DFT results

Q: What does PBEsol give for manganese(II) oxide (MnO) in Cmc2_1?
A: The unit cell volume is 95.74 Å³ and the number of formula units Z is 4.

Task: estimate the PBE result for RbTaO3 in Pm-3m.
Answer: conventional cell volume (5 atoms) 67.39 Å³

Task: estimate the PET-OMat-S (machine-learned potential) result for CNNb2 in P-3m1.
Answer: unit cell volume (4 atoms) 44.47 Å³

Task: estimate the PBEsol result for CdGa2MgPt4 in Cmmm.
Answer: unit cell volume 243.7 Å³, number of formula units Z 2 and volume per atom 15.23 Å³

Task: estimate the r²SCAN result for CaMgO5Rh2 in P2/m.
Answer: volume of the unit cell 190.8 Å³ and number of formula units Z 2

Q: What does r²SCAN give for Sr(ClO2)2 in Amm2?
A: The volume of the conventional unit cell is 234.5 Å³ and the number of formula units Z is 2.

Q: What does PET-OMat-S (machine-learned potential) give for Au6CuIn2 in P4_2/mnm?
A: The unit cell volume (18 atoms) is 326.5 Å³ and the volume per atom is 18.14 Å³.

Q: What does optB86b-vdW give for B2 AgSc?
A: The conventional cell volume (Z = 1) is 39.28 Å³.

Task: estimate the EAM (force field) result for Pd4Pt2CoAl2 in Cm (remark: doubtful: it relaxed to a cell whose proportions differ from the given one's by over 8%).
Answer: volume of the unit cell 261.2 Å³, number of atoms in the cell 18 and volume per atom 14.51 Å³

Task: estimate the r²SCAN+rVV10 result for O8SrW2Zn in I-4.
Answer: volume of the unit cell 300.4 Å³ and number of atoms in the cell 24

Q: What does PET-OMat-S (machine-learned potential) give for Ga2Pt2Zn in P-3m1?
A: The unit cell volume (Z = 1) is 83.76 Å³.

Q: What does r²SCAN give for C2ThY in R-3m?
A: The cell volume (hexagonal axes, Z = 3) is 214.9 Å³.

Task: estimate the vdW-DF-cx result for Ge2SbScTe5 in P3m1.
Answer: unit cell volume 263.5 Å³ and number of formula units Z 1

Task: estimate the PET-OMAD-S (machine-learned potential) result for TiMoInC in P-6m2.
Answer: unit cell volume 114.9 Å³, number of atoms in the cell 8 and volume per atom 14.36 Å³

Q: What does r²SCAN+rVV10 give for InSSc2 in P6_3/mmc?
A: The conventional cell volume is 165.8 Å³ and the number of atoms in the cell is 8.

Task: estimate the PBEsol result for AlInO3 in C2/m.
Answer: volume of the conventional unit cell 235.6 Å³ and number of formula units Z 4

Q: What does PBE give for HgSTeZn in R3m?
A: The unit-cell volume (hexagonal axes) is 336.3 Å³ and the number of atoms in the cell is 12.

Q: What does r²SCAN give for AgBi2RbSn in C2/m?
A: The unit cell volume (Z = 4) is 709.4 Å³.

Task: estimate the PBE result for HfO8Si2Zr in I-4m2.
Answer: unit cell volume 267.1 Å³, number of atoms in the cell 24 and volume per atom 11.13 Å³

Task: estimate the r²SCANh result for S4SiZn2 in Pmn2_1.
Answer: volume of the conventional unit cell 290.1 Å³ and number of formula units Z 2

Q: What does SevenNet-0 (machine-learned potential) give for Co2CuSn4 in R-3m?
A: The unit-cell volume (hexagonal axes, Z = 3) is 399.3 Å³ and the volume per atom is 19.02 Å³.

Q: What does LDA give for Cu3O5Sr2 in Cmmm?
A: The cell volume V (20 atoms) is 252.1 Å³.

Task: estimate the WC result for Ga2TiZn in P4/mmm.
Answer: unit cell volume (4 atoms) 58.85 Å³

Task: estimate the r²SCAN+rVV10 result for Rb2Te3Zn2 in C2/m.
Answer: unit cell volume (28 atoms) 987.6 Å³ and volume per atom 35.27 Å³